Computed values

crystal; space group; functional; result
SmNaS₂; R-3m; r2SCAN; "closest Sm–S contact distance 2.81 angstrom; closest Na–S contact distance 2.94 angstrom"
TcCoSr₂O₆; P-1; r²SCAN+U; "closest Tc–O contact distance 1.87 angstrom; closest Co–O contact distance 2.02 angstrom; closest Sr–O contact distance 2.55 angstrom"
TiPt5Be4; P4/mmm; r2SCAN; "closest Pt–Be contact distance 2.43 angstrom; closest Ti–Pt contact distance 2.79 angstrom"
AgRhLa₄; F-43m; r2SCAN; "closest La–Rh contact distance 2.91 angstrom; Ag–Ag nearest-neighbor distance 3.18 angstrom; closest La–Ag contact distance 3.42 angstrom"
GaCoLa₂C; P4/mmm; r2SCAN; "closest Co–C contact distance 1.83 angstrom; closest La–C contact distance 2.71 angstrom; closest La–Ga contact distance 3.27 angstrom"
AlGa₂Ir₂NiV₃; Amm2; r2SCAN; "closest Ni–Al contact distance 2.42 angstrom; closest Ni–Ga contact distance 2.43 angstrom; closest Ir–Al contact distance 2.56 angstrom; closest V–Ni contact distance 2.60 angstrom; closest V–Ir contact distance 2.63 angstrom"
AmTlS₂; R-3m; r²SCAN+rVV10; "closest Am–S contact distance 2.79 angstrom; closest Tl–S contact distance 3.22 angstrom"
Sr7Al3N2; Cmmm; r2SCAN; "closest Sr–N contact distance 2.45 angstrom; Al–Al nearest-neighbor distance 3.00 angstrom; closest Sr–Al contact distance 3.42 angstrom"
SnCuHo₃S₇; P6₃; r2SCAN; "closest Cu–S contact distance 2.21 angstrom; closest Sn–S contact distance 2.38 angstrom; closest Ho–S contact distance 2.71 angstrom"
Na3AlAs2; Ibam; r2SCAN; "closest Al–As contact distance 2.51 angstrom; closest Na–As contact distance 2.92 angstrom"
Ru₂BaSb₂; I4/mmm; r²SCAN+rVV10; "closest Ru–Sb contact distance 2.58 angstrom; closest Ba–Sb contact distance 3.60 angstrom"
Ag₃Te₂; Ibam; r2SCAN; closest Ag–Te contact distance 2.88 angstrom
Np₃CaRb₂O₁₂; C2/m; r2SCAN; "closest Np–O contact distance 1.86 angstrom; closest Ca–O contact distance 2.33 angstrom; closest Rb–O contact distance 3.18 angstrom"
Na3Pb2NbS6; C2/m; r2SCAN; "closest Nb–S contact distance 2.48 angstrom; closest Na–S contact distance 2.81 angstrom; closest Pb–S contact distance 2.88 angstrom"
Pd₉Co₂Cr; P4/mmm; r2SCAN; "closest Co–Pd contact distance 2.72 angstrom; closest Cr–Pd contact distance 2.72 angstrom; Pd–Pd nearest-neighbor distance 2.72 angstrom"
rock-salt YN; Fm-3m; r2SCAN; closest Y–N contact distance 2.45 angstrom
InCoLa₃S₇; P6₃; r2SCAN; "closest In–S contact distance 2.40 angstrom; closest Co–S contact distance 2.47 angstrom; closest La–S contact distance 2.88 angstrom"
Al₄Au₃Ca₂Si; P-4m2; r2SCAN; "closest Au–Al contact distance 2.49 angstrom; closest Al–Si contact distance 2.59 angstrom; closest Ca–Al contact distance 3.26 angstrom"
Na3Li3CrBr8; C2/m; r²SCAN+U+rVV10; "closest Cr–Br contact distance 2.59 angstrom; closest Li–Br contact distance 2.72 angstrom; closest Na–Br contact distance 2.89 angstrom"
IrRhCa₄; C2/c; r2SCAN; "closest Ca–Rh contact distance 2.86 angstrom; closest Ca–Ir contact distance 2.88 angstrom"
Tl₂NaAsI₆; R3; r²SCAN+rVV10; "closest As–I contact distance 2.86 angstrom; closest Na–I contact distance 3.09 angstrom; closest Tl–I contact distance 3.47 angstrom"
Tl2SrMnCl6; R-3; r²SCAN+U+rVV10; "closest Mn–Cl contact distance 2.53 angstrom; closest Sr–Cl contact distance 2.84 angstrom; closest Tl–Cl contact distance 3.19 angstrom"
Zn₂Au₃Ti₄; C2/m; r2SCAN; "closest Ti–Zn contact distance 2.74 angstrom; closest Au–Zn contact distance 2.78 angstrom"
FeRh3Ir12; P4/mmm; r2SCAN; "closest Fe–Ir contact distance 2.69 angstrom; Ir–Ir nearest-neighbor distance 2.69 angstrom; closest Rh–Ir contact distance 2.70 angstrom"